Calculated properties

With r2SCAN+U, we obtain for RuV₂O₆ [P1̄] a volume of the unit cell of 725.0 Å³ and a number of formula units Z of 8.

With OFR2, we obtain for 211 MAX phase Hf₂AlC a conventional cell volume (Z = 2) of 130.6 Å³.

With SevenNet-l3i5 (machine-learned potential), we obtain for V₂C (vanadium hemicarbide) [Pnma] a unit cell volume of 132.4 Å³ and a number of atoms in the cell of 12.

Calculations on Ba3Si4H2 [C2/c] with DFT-r2SCAN yield a unit-cell volume (Z = 4) of 920.9 Å³ and a volume per atom of 25.58 Å³.